Calculated properties

compound & space group & theory & remark & result \\
\hline
Tl2HCl & P4/mmm & HSE & - & cell volume (4 atoms) 118.6 Å³ \\
Cs$_3$CaSn$_2$Br$_9$ & #164 & r2SCAN+rVV10 & - & cell volume V (Z = 1) 570.6 Å³; volume per atom 38.04 Å³ \\
CsBaSb & #129 & r²SCAN & - & cell volume (Z = 2) 327.5 Å³ \\
MgAl$_2$Se$_4$ & #121 & LDA & - & volume of the conventional unit cell 338.9 Å³; number of atoms in the cell 14 \\
SnSi2 & P6/mmm & SevenNet-0 (machine-learned potential) & doubtful: it relaxed to a cell whose proportions differ from the given one's by over 8% & cell volume (Z = 1) 64.03 Å³; volume per atom 21.34 Å³ \\
ReAlGe & P4/nmm & r²SCAN & - & unit-cell volume (6 atoms) 85.98 Å³ \\
NaS & #221 & GGA-PBEsol & - & unit cell volume (2 atoms) 37.44 Å³ \\
Gd4Ag15In5 & R3m & r²SCAN & - & unit cell volume (hexagonal axes) 1476 Å³; number of formula units Z 3; volume per atom 20.50 Å³ \\
CdCuO$_8$SSe & Cm & MACE-MPA-0 (machine-learned potential) & - & conventional cell volume (24 atoms) 323.4 Å³ \\
LaAlGe & #187 & PET-OMAD-S (machine-learned potential) & - & unit-cell volume (3 atoms) 68.78 Å³ \\
AuCu$_3$Sn$_4$ & #164 & r²SCAN & - & unit cell volume 157.2 Å³; number of formula units Z 1 \\
Ni4Rh & I4/m & r²SCAN & - & conventional cell volume (10 atoms) 113.3 Å³; volume per atom 11.33 Å³ \\